{"formula": "Zn6As3Br2Cl", "sg": "I212121", "xc": "r²SCAN+rVV10", "mass density [g cm⁻³]": 4.70, "energy relative to the most stable decomposition products [meV/atom]": 29, "E_coh [eV atom⁻¹]": 2.49}
{"formula": "VRh₃", "sg": "#194", "xc": "r²SCAN+rVV10", "computed band gap Eg [eV]": 0.0}
{"formula": "MgHgS2", "sg": "Cm", "xc": "r2SCAN", "electron density-of-states effective mass [mₑ]": 0.21, "Nc at 300 K [per cm³]": 2.4e+18, "spacing of the two lowest CBs [eV]": 1.36, "effective hole mass [mₑ]": 0.82, "valence-band density-of-states effective mass [mₑ]": 1.4, "effective density of states in the valence band at 300 K [per cm³]": 4.1e+19}
{"formula": "CsY₂₁B₂₈Cl₁₄", "sg": "#147", "xc": "r²SCAN+rVV10", "total magnetic moment per atom [μB per atom]": 0.0}
{"formula": "cuprous oxide", "sg": "#141", "expt.": "Cu2O (Pn-3m): longitudinal speed of sound 4.5 km/s (single crystal); Cu2O (cubic, Pn-3m): Debye temperature 187.8 K (single crystal, 293 K, from elastic constants, from Hill average of single-crystal elastic constants, ultrasonic pulse)", "xc": "r2SCAN", "K/μ": 3.64, "longitudinal wave speed cL [km s⁻¹]": 4.38, "transverse sound velocity [km s⁻¹]": 1.96, "average acoustic velocity [km s⁻¹]": 2.22, "characteristic Debye temperature Θ [K]": 292, "theoretical minimum κL [W m-1 K-1]": 0.90}
{"formula": "MgSn₂", "sg": "#155", "xc": "HSE06", "remark": "doubtful", "N(E) within ~0.2 eV of EF [states/eV per atom]": 0.462}
{"formula": "MgPtGa", "sg": "#194", "xc": "r2SCAN", "real dielectric function ε1(633 nm)": -15, "ε″(633 nm)": 10}
{"formula": "ZnC₄O₄·2H₂O", "sg": "#15", "xc": "r2SCAN", "Zn RMS displacement per axis at 298 K [angstrom]": 0.123, "H RMS displacement per axis at 298 K [angstrom]": 0.192, "C RMS displacement per axis at 298 K [angstrom]": 0.129, "O RMS displacement per axis at 298 K [angstrom]": 0.148}